Q: What does r²SCAN give for orthorhombic LaY2PdPt2Sn3 in Amm2?
A: The unscreened free-electron (Drude) plasma energy is 2.87 eV, the lowest of the three principal unscreened plasma energies is 2.32 eV, the lowest plasmon energy is 13.88 eV, the negative of the ratio of the real to the imaginary part of the permittivity at 633 nm is 0.03, the percentage of solar radiation absorbed by an opaque slab is 47 % and the luminous transmittance T_lum for a 10 nm thin film is 27 %.

Q: What does r²SCAN give for tetragonal Ir2CuGa2 in P4/mbm?
A: The minimum iridium–gallium bond distance d_min is 2.48 angstrom and the minimum iridium–copper bond distance d_min is 2.68 angstrom.

Task: estimate the HSE06 result for hexagonal Ti4Al3 in P6/mmm.
Answer: lowest optical phonon frequency at Γ (imaginary shown as negative) 154.9 1/cm

Q: What does r²SCAN give for BaMgAg2 in Pmmn?
A: The ρ × λ (worst axis) is 51.3 ×10⁻¹⁶ Ω m².

Task: estimate the r²SCAN result for tetragonal TiNi9Sb2 in P4/mmm.
Answer: mean atoms-in-molecules (AIM) charge on Ti 1.46 e, mean atoms-in-molecules (AIM) charge on Ni -0.23 e and mean atoms-in-molecules (AIM) charge on Sb 0.30 e

Q: What does r²SCAN give for monoclinic Ba3SrMg4F16 in Cm?
A: The high-frequency dielectric constant is 2.19, the ionic contribution to the dielectric constant is 9.15, the optical refractive index is 1.48, the birefringence Δn is 0.027, the below-bandgap Fresnel reflectance is 0.038 and the electronic polarizability is 23.2 Å³ per formula unit.

Task: estimate the r2SCAN+D3(BJ) result for hexagonal zinc monosulfide in P63mc (at 2.5 GPa).
Answer: mean electronic dielectric constant ε_∞ 5.433, static refractive index n(0) averaged over directions 2.331 and birefringence n_∥ − n_⊥ relative to the optic axis 0.003
Experiment gives ZnS (cubic) at ambient pressure a refractive index of 2.368 (wavelength not clearly stated). Experiment gives ZnS (phase not stated) at ambient pressure an electronic permittivity of 5.2 (optical dielectric constant). Experiment gives ZnS (wurtzite, P63mc) at ambient pressure a size of the birefringence of 0.02.

Task: estimate the r2SCAN+rVV10 result for monoclinic Fe2TaTe3 in P21/m.
Answer: vibrational free energy F_vib at T = 50 K 26 meV/atom, vibrational free energy F_vib at T = 100 K 21 meV/atom, vibrational free energy F_vib at T = 200 K -2 meV/atom, vibrational free energy F_vib at T = 298 K -37 meV/atom, vibrational free energy F_vib at T = 600 K -185 meV/atom and vibrational free energy F_vib at T = 1000 K -441 meV/atom

Q: What does vdW-DF give for MgSbSeSI in C2/m?
A: The formation enthalpy is -0.93 eV atom⁻¹.

Task: estimate the r2SCAN with HSE06 band edges result for a H interstitial (H_i) in monoclinic YBS3O12 in C2/c.
Answer: trap level E_t − E_v (-1/+1) 4.23 eV and trap depth E_c − E_t (-1/+1) 3.33 eV

Q: What does r²SCAN give for tetragonal Y4NiZn3 in P4/mmm?
A: The mean atoms-in-molecules (AIM) charge on Y is 1.48 e, the mean atoms-in-molecules (AIM) charge on Ni is -1.67 e and the mean atoms-in-molecules (AIM) charge on Zn is -1.41 e.

Task: estimate the r²SCAN result for monoclinic La5Ir2O12 in C2/m.
Answer: maximum local magnetic moment 0.60 μB, μ_0M 0.00 T and energy of the lowest non-ferromagnetic order relative to the ferromagnetic state -31 meV per magnetic atom

Task: estimate the r2SCAN+rVV10 result for triclinic TlAg2AuBr6 in P1.
Answer: energy above the convex hull 71 meV/atom, atomization energy per atom 2.53 eV atom⁻¹, theoretical density 5.99 g cm⁻³ and E_form (SOC) -0.373 eV atom⁻¹

Task: estimate the r2SCAN+U+rVV10 result for rhombohedral Cs2HgMoCl6 in R-3m.
Answer: mean atoms-in-molecules (AIM) charge on Cs 0.89 e, mean atoms-in-molecules (AIM) charge on Hg 0.56 e, mean atoms-in-molecules (AIM) charge on Mo 1.70 e and mean atoms-in-molecules (AIM) charge on Cl -0.67 e

Q: What does r²SCAN give for monoclinic CsNaGeSi5As6 in P21/m?
A: The V/N is 27.9 Å^3/atom.

Q: What does r²SCAN give for Sc4MgZn3 in R-3m?
A: The 400–700 nm absorption cross section per volume of a sphere in water in the small-particle limit is 18 μm²/μm³ and the 700–1350 nm absorption cross section per volume of a sphere in water in the small-particle limit is 6.4 μm²/μm³.

Task: estimate the r²SCAN result for orthorhombic Zr3NbC4 in Cmmm (spin-orbit: if heavy).
Answer: ρ(300 K) for 8 nm × 8 nm wire (r2SCAN, SOC-corrected where applicable) 26.2 μΩ·cm

Q: What does HSEsol give for orthorhombic Pt2FePd in Imm2?
A: The computed bandgap energy is 0.00 eV.

Task: estimate the r²SCAN result for the (100) face of tetragonal FeGa2Al in P-421m (no spin).
Answer: vacuum work function 4.74 eV

Task: estimate the r²SCAN result for cubic ZnNi2Sb in Fm-3m.
Answer: V/N 13.6 Å^3/atom

Task: estimate the r2SCAN with HSE06 band edges result for a N dopant on an O site (N_O) in monoclinic dipotassium disilicate in Cc (site 4a at 0.18 0.17 0.32) (remark: further charges may be stable).
Answer: no. of unpaired electrons for defect charge 0 1 and no. of unpaired electrons for defect charge -1 0.00

Task: estimate the r²SCAN result for hexagonal SrHOCl in P63mc (+2.25% biaxial strain in the (11-20) plane).
Answer: strain-induced change in total energy 3.431 meV/atom and mean in-plane stress σ_∥ (positive = tensile) 1.447 GPa

Q: What does r2SCAN+rVV10 with HSE06 band edges give for a N dopant on a S site (N_S) in orthorhombic YGaS3 in Ama2 (site 4b at 0.25 0.28 0.23, in the growth that favours it most) (remark: further charges may be stable)?
A: The formation energy (E_F = E_g/2) is 1.75 eV.

Task: estimate the r²SCAN result for Sr3CuPtO6 in C2/c.
Answer: magnitude of the Cu spin magnetic moment with spin-orbit coupling 0.62 μB